orthorhombic calcium tellurate (Pbcn), mobile holes (h⁺) | HSE06 with spin–orbit coupling | Seebeck coefficient at 600 K (doping 1e+18 per cm³): 801 μV/K | Seebeck coefficient at 600 K (doping 1e+19 per cm³): 602 μV/K | Seebeck coefficient at 600 K (doping 1e+20 per cm³): 405 μV/K | Seebeck coefficient at 600 K (doping 1e+21 per cm³): 214 μV/K
HZO (P2₁/c), mobile holes (h⁺) | HSE06 with spin–orbit coupling | Seebeck coefficient at 600 K (doping 1e+18 per cm³): 664 μV/K | Seebeck coefficient at 600 K (doping 1e+19 per cm³): 466 μV/K | Seebeck coefficient at 600 K (doping 1e+20 per cm³): 271 μV/K | Seebeck coefficient at 600 K (doping 1e+21 per cm³): 104 μV/K
zeta-niobium pentoxide, conduction-band electrons | r²SCAN with spin–orbit coupling | Seebeck coefficient at 600 K (doping 1e+18 per cm³): -738 μV/K | Seebeck coefficient at 600 K (doping 1e+19 per cm³): -540 μV/K | Seebeck coefficient at 600 K (doping 1e+20 per cm³): -344 μV/K | Seebeck coefficient at 600 K (doping 1e+21 per cm³): -168 μV/K
HgZnSe2 (I-42d), electrons | HSE06 with spin–orbit coupling | Seebeck coefficient at 600 K (doping 1e+18 per cm³): -270 μV/K | Seebeck coefficient at 600 K (doping 1e+19 per cm³): -110 μV/K
orthorhombic lithium oxide (Pnma), mobile holes (h⁺) | r²SCAN with spin–orbit coupling | Seebeck coefficient at 600 K (doping 1e+18 per cm³): 792 μV/K | Seebeck coefficient at 600 K (doping 1e+19 per cm³): 594 μV/K | Seebeck coefficient at 600 K (doping 1e+20 per cm³): 397 μV/K | Seebeck coefficient at 600 K (doping 1e+21 per cm³): 211 μV/K
cubic PtBe₅ (F4̄3m), mobile holes (h⁺) | r²SCAN with spin–orbit coupling (remark: The undoped crystal's own electrons and holes change the coefficient by 10 μV/K or more up to 10¹⁹ per cm³ at 300 K, up to 10²⁰ at 600 K and up to 10²⁰ at 900 K, and the second set's often at heavier doping and lower temperature too. Those values hang on the gap, and on giving electrons and holes the same relaxation time. HSE06 gives these bands a gap of 0.31 eV) | Seebeck coefficient at 600 K (doping 1e+18 per cm³): 97 μV/K | Seebeck coefficient at 600 K (doping 1e+19 per cm³): 112 μV/K | Seebeck coefficient at 600 K (doping 1e+20 per cm³): 167 μV/K | Seebeck coefficient at 600 K (doping 1e+21 per cm³): 68 μV/K
orthorhombic YAlC (Cmcm), conduction-band electrons | HSE06 with spin–orbit coupling | Seebeck coefficient at 600 K (doping 1e+18 per cm³): -15 μV/K | Seebeck coefficient at 600 K (doping 1e+19 per cm³): -15 μV/K | Seebeck coefficient at 600 K (doping 1e+20 per cm³): -15 μV/K | Seebeck coefficient at 600 K (doping 1e+21 per cm³): -11 μV/K
ZnIn2TeS3 (P1), electrons | HSE06 with spin–orbit coupling | Seebeck coefficient at 600 K (doping 1e+18 per cm³): -381 μV/K | Seebeck coefficient at 600 K (doping 1e+19 per cm³): -193 μV/K | Seebeck coefficient at 600 K (doping 1e+20 per cm³): -65 μV/K
tetragonal MgCdSi₂P₄ (I4̄), mobile holes (h⁺) | HSE06 with spin–orbit coupling | Seebeck coefficient at 600 K (doping 1e+18 per cm³): 713 μV/K | Seebeck coefficient at 600 K (doping 1e+19 per cm³): 516 μV/K | Seebeck coefficient at 600 K (doping 1e+20 per cm³): 328 μV/K | Seebeck coefficient at 600 K (doping 1e+21 per cm³): 157 μV/K
orthorhombic RuSbAs (Pmn2₁), conduction-band electrons | HSE06 with spin–orbit coupling | Seebeck coefficient at 600 K (doping 1e+18 per cm³): -580 μV/K | Seebeck coefficient at 600 K (doping 1e+19 per cm³): -396 μV/K | Seebeck coefficient at 600 K (doping 1e+20 per cm³): -211 μV/K | Seebeck coefficient at 600 K (doping 1e+21 per cm³): -74 μV/K
chalcopyrite lithium indium telluride, conduction-band electrons | HSE06 with spin–orbit coupling | Seebeck coefficient at 600 K (doping 1e+18 per cm³): -479 μV/K | Seebeck coefficient at 600 K (doping 1e+19 per cm³): -296 μV/K | Seebeck coefficient at 600 K (doping 1e+20 per cm³): -177 μV/K | Seebeck coefficient at 600 K (doping 1e+21 per cm³): -99 μV/K
tetragonal LiBiF₄ (I4₁/a), mobile holes (h⁺) | HSE06 with spin–orbit coupling | Seebeck coefficient at 600 K (doping 1e+18 per cm³): 741 μV/K | Seebeck coefficient at 600 K (doping 1e+19 per cm³): 543 μV/K | Seebeck coefficient at 600 K (doping 1e+20 per cm³): 345 μV/K | Seebeck coefficient at 600 K (doping 1e+21 per cm³): 154 μV/K
orthorhombic BeSnAsP (I2₁2₁2₁), mobile holes (h⁺) | HSE06 with spin–orbit coupling | Seebeck coefficient at 600 K (doping 1e+18 per cm³): 509 μV/K | Seebeck coefficient at 600 K (doping 1e+19 per cm³): 321 μV/K | Seebeck coefficient at 600 K (doping 1e+20 per cm³): 171 μV/K | Seebeck coefficient at 600 K (doping 1e+21 per cm³): 70 μV/K
alpha-barium pentafluoroaluminate, mobile holes (h⁺) | r²SCAN with spin–orbit coupling (remark: The holes are so heavy that they may hop rather than move in bands, which the calculation assumes) | Seebeck coefficient at 600 K (doping 1e+18 per cm³): 859 μV/K | Seebeck coefficient at 600 K (doping 1e+19 per cm³): 660 μV/K | Seebeck coefficient at 600 K (doping 1e+20 per cm³): 462 μV/K | Seebeck coefficient at 600 K (doping 1e+21 per cm³): 266 μV/K
orthorhombic BaLaAuS₃ (Cmcm), conduction-band electrons | HSE06 with spin–orbit coupling | Seebeck coefficient at 600 K (doping 1e+18 per cm³): -594 μV/K | Seebeck coefficient at 600 K (doping 1e+19 per cm³): -397 μV/K | Seebeck coefficient at 600 K (doping 1e+20 per cm³): -209 μV/K | Seebeck coefficient at 600 K (doping 1e+21 per cm³): -68 μV/K
tetragonal NiPd₃S₄ (P4₂/m), mobile holes (h⁺) | r²SCAN with spin–orbit coupling (remark: The undoped crystal's own electrons and holes change the coefficient by 10 μV/K or more up to 10¹⁸ per cm³ at 300 K, up to 10²⁰ at 600 K and up to 10²¹ at 900 K, and the second set's often at heavier doping and lower temperature too. Those values, of which some even have their sign reversed, hang on the gap, and on giving electrons and holes the same relaxation time. r2SCAN usually makes a gap too narrow. HSE06 gives these bands a gap of 1.06 eV) | Seebeck coefficient at 600 K (doping 1e+18 per cm³): -207 μV/K | Seebeck coefficient at 600 K (doping 1e+19 per cm³): -146 μV/K | Seebeck coefficient at 600 K (doping 1e+20 per cm³): 278 μV/K | Seebeck coefficient at 600 K (doping 1e+21 per cm³): 184 μV/K